compound & symmetry & case & theory & result \\
\hline
Zr$_2$CI$_2$ & P$\bar{3}$m1 & - & r2SCAN+rVV10 & cell volume per atom 22.9 Å^3/atom \\
Hf$_2$AlN MAX phase & - & - & r2SCAN & theoretical band-gap energy 0.00 eV \\
zinc-blende HgSe(110) surface & F$\bar{4}$3m & 4.3 Å film & PBEsol & surface energy per unit area 0.16 J m-2 \\
CoNiGe & P6$_3$/mmc & - & r2SCAN & density 9.06 g/cc; ΔE vs. competing phases 43 meV atom⁻¹; cohesive energy 4.55 eV atom⁻¹; density of states at the Fermi level 0.24 per eV per atom \\
ferroelectric LiNbO$_3$ & R3c & at 16 GPa & PBEsol & m$_e$* 1.07 m_e \\
LaOs$_2$ & P6$_3$/mmc & - & r2SCAN & heat of formation -0.06 eV atom⁻¹ \\
Mo$_2$NiRuP$_2$ & P$\bar{6}$2m & - & r2SCAN & magnetization M 0.00 μ_B/atom \\
Ti$_3$AuC$_2$ & P6$_3$/mmc & - & r2SCAN & theoretical band-gap energy 0.00 eV \\
SrPt & Cmcm & - & r2SCAN, for the best-conducting or the mean polarisation & first plasmon energy E$_p$ (best-conducting or mean polarisation) 6.78 eV \\
W$_3$ZrGeSi$_4$ & Cm & - & SCAN & theoretical band-gap energy 0.00 eV \\
Li$_2$Zn$_3$Mo$_4$N$_8$ & P$\bar{3}$m1 & - & r2SCAN & density 7.22 g/cc; ΔE vs. competing phases 21 meV atom⁻¹; cohesive energy 4.53 eV atom⁻¹ \\
PbHg$_2$SeS$_2$ & P1 & - & HSE06+D3 & cell volume per atom 25.1 Å^3/atom \\